Within r²SCAN, Ti2WOs3 in P-3m1, No. 164 is found to have a volume of the unit cell (6 atoms) of 88.62 Å³ and a volume per atom of 14.77 Å³.
Hf3Rh4Ni in P4/mmm, No. 123 was studied in r²SCAN, where its cell volume equals 126.8 Å³ and its number of atoms in the cell equals 8.
TaNb3Ti2C6 in C2/m, No. 12 was studied in GGA-PBEsol, where its unit-cell volume equals 255.6 Å³ and its number of atoms in the cell equals 24.
Within r²SCAN+D3, TaAs2S2 in P3m1, No. 156 is found to have a cell volume (Z = 1) of 103.0 Å³.
manganese monotelluride in Cmc21, No. 36 was studied in MACE-MPA-0 (machine-learned potential) (remark: doubtful), where its unit-cell volume (8 atoms) equals 266.6 Å³.
Within PBE+D3(BJ), HgNSe3 in C2/m, No. 12 is found to have a cell volume V (Z = 4) of 429.0 Å³ and a volume per atom of 21.45 Å³.
BaSc3HfGeN3 in Cmcm was studied in r²SCAN, where its volume of the conventional unit cell equals 624.2 Å³ and its number of formula units Z equals 4.
Within PBE+U, Sn2VMn3O8 in C2/m, No. 12 is found to have a conventional cell volume (56 atoms) of 730.8 Å³.
Cs2PbZnBr6 in I4/m, No. 87 was studied in GGA-PBE, where its volume of the conventional unit cell equals 726.6 Å³, its number of formula units Z equals 2 and its volume per atom equals 36.33 Å³.
VIr3 in Pm-3m was studied in LDA, where its volume of the unit cell equals 54.18 Å³, its number of atoms in the cell equals 4 and its volume per atom equals 13.55 Å³.
calcium ferrite-type NaV2O4 was studied in r²SCAN+U, where its conventional cell volume equals 283.4 Å³ and its number of atoms in the cell equals 28.
RuBiO4 in P21/c, No. 14 was studied in r²SCAN, where its unit cell volume (Z = 4) equals 297.6 Å³ and its volume per atom equals 12.40 Å³.
HfTiO4 in C2/m was studied in r²SCAN+D3(BJ)-ATM, where its volume of the unit cell (24 atoms) equals 305.3 Å³.
Within r²SCAN+rVV10, ferrous disulfide in I-42d, No. 122 is found to have a conventional cell volume of 245.0 Å³ and a number of formula units Z of 4.
Within r²SCAN, TiTa14Cr in Cmmm, No. 65 is found to have a volume of the unit cell (32 atoms) of 566.7 Å³ and a volume per atom of 17.71 Å³.
Pb2HfTiO6 in P4mm was studied in GGA-PBEsol, where its volume of the conventional unit cell equals 132.8 Å³ and its number of atoms in the cell equals 10.